MoO3(100) (Pnma) deposited on Na2S5(011) (Pnma); r2SCAN+rVV10; work of separation: 0.28 J/m2; minimum atom–atom distance between film and substrate: 2.47 Å; potential step due to the interface dipole: 1.95 eV
NiPSe4 [C2/m, #12]; r2SCAN+rVV10; average Bader volume of Ni: 10.2 Å3; average Bader volume of P: 12.8 Å3; average Bader volume of Se: 24.6 Å3
TaPd2Pt [P4/mmm, #123], on the lattice of VPd2Pt; hybrid DFT (HSE06); minimum optical phonon frequency ω_min at the Γ point (imaginary modes negative): 116.8 cm^-1
NOF [P2_12_12_1, #19]; r2SCAN+rVV10; shear modulus G: 7 GPa; Young's modulus (Y): 16 GPa
Zr8CN7 [P4/mmm, #123], neutral N vacancy defect (site 3 of 4), 32-atom cell; r2SCAN+SOC; D(E) averaged from about 0.4 eV below to about 0.4 eV above EF: 0.314 states/eV per atom
InAl2N3 [P3m1, #156]; AK13; average high-frequency dielectric constant: 4.864; directionally averaged long-wavelength refractive index: 2.206
MoReIrGe [F-43m, #216]; DFT (PBEsol); formation energy: 0.2 eV per atom
C13H11ClN2O7 [P-1]; r2SCAN+rVV10; effective mass of holes at 8° to the b-axis: 20 m0
Ti4NiRu [P4/mmm, #123]; DFT (r2SCAN); absorptive part ε2 of the interband dielectric function averaged from 800 to 2500 nm: 39
MgZr3C [Pm-3m, #221]; DFT (r2SCAN); shear modulus G: 89.1 GPa; Young's modulus (Y): 216 GPa; Poisson's ratio (μ): 0.21; volumetric mass density: 5.30 g cm⁻³; bulk modulus B: 125 GPa; universal anisotropy: 0.08
C24H18Cl4N2O8 [P-1, #2]; r2SCAN+rVV10; single-crystal elastic constant C11: 22.8 GPa; single-crystal elastic constant C12: 18.8 GPa; single-crystal elastic constant C13: 18.1 GPa; single-crystal elastic constant C22: 34.1 GPa; single-crystal elastic constant C23: 10.4 GPa; single-crystal elastic constant C33: 27.5 GPa
ordered SrSe0.75S0.25 [R-3m, #166], native S interstitial, in the growth that favours it most; r2SCAN+rVV10 with HSE06 band edges (remark: further charges may be stable); defect formation energy of the 0 charge state for EF at the valence band edge: 1.48 eV; defect formation energy of the -2 charge state for EF at the valence band edge: 6.91 eV